La5Pt2Te (I4/mcm); GGA-PBE; volume of the conventional unit cell (Z = 4): 965.8 Å³; volume per atom: 30.18 Å³
CoAl5 (P4/mmm); GGA-PBEsol; unit cell volume (6 atoms): 87.48 Å³
FeVO4 (P-1); r2SCANh; unit cell volume (Z = 2): 184.2 Å³; volume per atom: 15.35 Å³
Ti2MnNiGe2 (P2_1/m); r2SCAN+rVV10; cell volume: 170.6 Å³; number of atoms in the cell: 12; volume per atom: 14.22 Å³
NiSnP (Pbca); r²SCAN; cell volume (24 atoms): 400.8 Å³
CdCl2-type NiI2; r²SCAN; volume of the conventional unit cell (hexagonal axes, Z = 3): 279.8 Å³
ordered In0.5Al0.5N (Pmc2_1); GGA-PBEsol; unit cell volume: 101.8 Å³; number of atoms in the cell: 8
PaOF3 (R-3c); r2SCAN+rVV10; conventional cell volume (hexagonal axes, Z = 6): 371.7 Å³; volume per atom: 12.39 Å³
Sr3RhC3P2N (Pm); GGA-PBEsol; unit cell volume: 408.5 Å³; number of atoms in the cell: 20
ZnSn3Te4 (P4/mmm); r²SCAN; volume of the unit cell (8 atoms): 241.2 Å³
LiSe8 (Cm); GGA-PBEsol; cell volume V (Z = 2): 485.2 Å³; volume per atom: 26.96 Å³
Li3PSe4 (I-42m); SevenNet-0+D3(BJ) (machine-learned potential); volume of the conventional unit cell: 353.0 Å³; number of formula units Z: 2; volume per atom: 22.06 Å³
Zr4RhGe (I422); DFT-LDA; volume of the conventional unit cell: 224.7 Å³; number of atoms in the cell: 12; volume per atom: 18.72 Å³
Cs2WI6 (Fm-3m); MACE-MPA-0 (machine-learned potential); volume of the conventional unit cell (Z = 4): 1684 Å³
AgLaCuGa2 (I-4m2); MACE-MPA-0 (machine-learned potential); conventional cell volume (Z = 2): 203.4 Å³
TaZn (P4/nmm); HSE03; unit-cell volume (Z = 2): 67.96 Å³
Si-II; rev-vdW-DF2; unit cell volume (4 atoms): 61.78 Å³
Co2Pt2Ni (Imm2); EAM (force field); cell volume: 124.9 Å³; number of atoms in the cell: 10; volume per atom: 12.49 Å³
bcc Ta; GGA-PBEsol; unit-cell volume: 35.32 Å³; number of atoms in the cell: 2
LaMnSbO6 (P312); r²SCAN; unit cell volume: 118.8 Å³; number of atoms in the cell: 9
MgCd2O3 (Cc); PET-OMAD-S (machine-learned potential); cell volume V (24 atoms): 350.2 Å³; volume per atom: 14.59 Å³
AgAu5Ge (P4/mmm); r²SCAN; volume of the conventional unit cell (7 atoms): 127.6 Å³; volume per atom: 18.23 Å³
MnNb4S8 (P63/mmc); r²SCAN; unit cell volume: 487.5 Å³; number of atoms in the cell: 26
Cu3WAsSe3 (R3m); r²SCAN; unit cell volume (hexagonal axes): 526.8 Å³; number of formula units Z: 3